- amorphous HfO2-ZrO2 (molar ratio 59:41): r2SCAN+rVV10 (remark: a learned potential made the glass) Cahill-Pohl lower limit to the thermal conductivity at 300 K 0.97 W/(m K), Cahill-Pohl minimum thermal conductivity at high temperature 1.1 W/(m K), longitudinal sound velocity 5.20 km/s, vT 2.69 km/s
- amorphous Hf58Si24La18 oxide: r2SCAN+rVV10 (remark: a learned potential made the glass) Cahill-Pohl lower limit to the thermal conductivity at 300 K 0.87 W/(m K), Cahill-Pohl minimum thermal conductivity at high temperature 0.95 W/(m K), longitudinal sound velocity 4.64 km/s, vT 2.46 km/s